We ran r²SCAN+D3(BJ) on trigonal V2Sn3S6Se4 [P3m1] (uniaxial strain ε = +1% along [11-20]) and found that its average transverse strain is -0.393 %.